DFT results

Compound & Space group & Functional & Unit cell volume [Å³] & Number of atoms in the cell \\
\hline
NiSc & Pm-3m, No. 221 & PBEsol & 30.45 & 2 \\